Computed values

Compound, Symmetry, Method, Result
hafnium zirconium zinc nitride (Hf2ZrZnN), "Cmcm, no. 63", r2SCAN+rVV10, unit cell volume 327.8 Å³; number of atoms in the cell 20
calcium zinc gallium oxide (CaZnGa4O8), "F-43m, no. 216", DFT (PBEsol), unit cell volume 622.5 Å³; number of formula units Z 4